Calculated properties

LaZnIn in P6₃mc by PBEsol → conventional cell volume (Z = 2) 148.0 Å³, volume per atom 24.66 Å³
Cd3SSeTe in P3m1 by PBEsol → conventional cell volume (Z = 2) 345.9 Å³
MoP₂ in C2/m by LDA → conventional cell volume (12 atoms) 170.5 Å³
In₂GeSe₅ in P1̄ by r2SCAN+rVV10 → conventional cell volume (32 atoms) 820.2 Å³, volume per atom 25.63 Å³
RbGd₂F₇ in P4̄2₁m by PBE → conventional cell volume 347.6 Å³, number of atoms in the cell 20, volume per atom 17.38 Å³
MoGaB in Cmcm by r²SCAN → conventional cell volume (12 atoms) 139.2 Å³, volume per atom 11.60 Å³
Fe2OBr4 in C2/m by r2SCAN+U+rVV10 → conventional cell volume (14 atoms) 394.2 Å³
TiBe₂C₂ in P3̄m1 by r²SCAN → conventional cell volume 40.65 Å³, number of atoms in the cell 5
CuGaO2 in Fdd2 by PBEsol → conventional cell volume 373.2 Å³, number of atoms in the cell 32
Sc₄Ge₃ in I4̄3d by r²SCAN → conventional cell volume 562.8 Å³, number of formula units Z 4
NaAlVO₄F in C2/c by r²SCAN → conventional cell volume 367.0 Å³, number of formula units Z 4
Rh₁₅(B₆AsO₁₈)(BO₃)₁₀ in R3̄ by B3LYP → conventional cell volume (hexagonal axes, Z = 3) 2232 Å³, volume per atom 9.300 Å³
PbFCl-type GdOCl by r²SCAN → conventional cell volume 104.5 Å³, number of formula units Z 2
SrSO₄ in I4₁/amd by PBEsol → conventional cell volume 333.9 Å³, number of atoms in the cell 24, volume per atom 13.91 Å³
WMoS₂Se₂ in P6̄m2 by PET-MAD-S 1.6+D3(BJ) (machine-learned potential) → conventional cell volume 114.9 Å³, number of formula units Z 1, volume per atom 19.16 Å³
Y4Rh9Ge5 in R-3m by r²SCAN → conventional cell volume (hexagonal axes) 918.0 Å³, number of atoms in the cell 54